DFT results

| formula | functional | remark | result |
|---|---|---|---|
| AlSiBaOxNy glass (Al:Si:Ba = 58:35:7, O:N = 60:40) | r²SCAN+rVV10 | a learned potential made the glass | mean Born charge (Al) 2.69 e; mean Born charge (Ba) 2.71 e; mean Born charge (N) -2.26 e; mean Born charge (O) -1.95 e; mean Born charge (Si) 3.10 e |
| As0.35Sb0.12Te0.53 glass | r²SCAN+rVV10 | a learned potential made the glass | mean Born charge (As) 0.53 e; mean Born charge (Sb) 3.04 e; mean Born charge (Te) -1.03 e |